Crystal, Space group, Theory, States at the Fermi level [per eV per atom]
rhombohedral Sc3Ni7Ga2, "R-3m, rhombohedral", DFT-r2SCAN, 0.69
orthorhombic Sc5Ga2, "Ibam, orthorhombic", DFT-r2SCAN, 0.94
rhombohedral Na2Pt3Ga, "R-3m, rhombohedral", DFT-r2SCAN, 0.34
trigonal La2Rh3PdIn2, "P3m1, trigonal", DFT-r2SCAN, 0.55
tetragonal Mg2NiAu4, "I4/mmm, tetragonal", DFT-r2SCAN, 0.32
tetragonal Zr2FeCoIr2Al2, "P-4m2, tetragonal", DFT-r2SCAN, 0.14
Ti4Sb2N, Pbam, DFT-r2SCAN, 0.63
orthorhombic YNiZn2, "Cmcm, orthorhombic", DFT-r2SCAN, 0.58
tetragonal LaRuIrB2, "I-4m2, tetragonal", DFT-r2SCAN, 0.21
Ti3MoRh, Cmcm, DFT-r2SCAN, 0.72
orthorhombic HfTi2Rh, "Immm, orthorhombic", DFT-r2SCAN, 0.77
tetragonal Ca2Zn, "I4/mcm, tetragonal", DFT-r2SCAN, 0.78
trigonal Hf3ZrC2Sb2, "P3m1, trigonal", DFT-r2SCAN, 0.44
Cm2PN4, Pnma, DFT-r2SCAN, 0.31
monoclinic BaPt2Zn3, "C2/m, monoclinic", DFT-r2SCAN, 0.35
orthorhombic Ca3Au3Zn2, "Cmcm, orthorhombic", DFT-r2SCAN, 0.44
hexagonal BaSi3, "P6_3/mmc, hexagonal", DFT-r2SCAN, 0.34
cubic V6NiIr, "Pm-3, cubic", DFT-r2SCAN, 0.94
monoclinic Ag3InCl8, "C2/m, monoclinic", r²SCAN+rVV10, 0.46
cubic SrMg3Cu, "Pm-3m, cubic", DFT-r2SCAN, 0.46
orthorhombic V6Mo5Cr, "Cmmm, orthorhombic", DFT-r2SCAN, 0.62
Ta2VTe6, C2/m, r²SCAN+rVV10, 0.26
monoclinic CrTi2Se4, "C2/m, monoclinic", DFT-r2SCAN, 0.24
tetragonal Y2RhZn, "P4/mmm, tetragonal", DFT-r2SCAN, 0.60